We ran r2SCAN on MgCdZnS₃ (R3m, #160) and found that its lowest optical phonon at the zone centre (negative if imaginary) is 45.00 cm⁻¹.
When Zr₆CuTe₂ (P6̄2m, #189) is calculated with r2SCAN, the resistivity rise at 300 K is 0.36 % per K, the resistivity at 77 K is 8.8 μΩ cm, the resistivity of 8nm wire along best of three axes at 300 K is 32 μΩ cm, the current weighted mean free path at 300 K is 6.9 nm, the Drude lifetime at 300 K is 17 fs and the electronic thermal conductivity by Wiedemann Franz at 300 K is 13 W/(m K).
When Ca₄Ag₃Al (Pmm2, #25) is calculated with r2SCAN, the permittivity at 633 nm (ε1) is -9.7 and the permittivity at 633 nm (ε2) is 9.4.
We ran r²SCAN+U on LiNi₂Fe₃O₄(BO₃)₂ (Pbam, #55) and found that its energy of formation is -1.91 eV per atom.
We ran PBEsol on the (110) surface of BiNiTe (Pmn21) (no spin) and found that its work function is 4.42 eV.
When free holes in α-copper(I) tetrachloroaluminate is calculated with r²SCAN + spin-orbit coupling (remark: The holes are so heavy that they may hop rather than move in bands, which the calculation assumes), the highest power factor over relaxation time (300 K) is 3.0 ×10¹⁰ W/(m K² s), the highest power factor over relaxation time (600 K) is 3.9 ×10¹⁰ W/(m K² s) and the highest power factor over relaxation time (900 K) is 3.5 ×10¹⁰ W/(m K² s).
We ran r²SCAN with HSE06 band edges on Ni on Cu's site in CuBO2 (I-42d) (in the growth that favours it most) and found that its formation energy with Fermi level at valence band top (charge +1) is -0.67 eV, its formation energy with Fermi level at valence band top (charge 0) is 0.88 eV and its formation energy with Fermi level at valence band top (charge -1) is 4.27 eV.
We ran PBEsol+DMFT on TiBiS₂ (P6̄m2, #187) (+5.4% shear strain between [11-20] and [0001]) and found that its largest lasting moment of a d shell in the paramagnet is 0.385 μB, its largest instantaneous moment of a d shell is 1.558 μB and its mass enhancement of the quasiparticles is 1.316.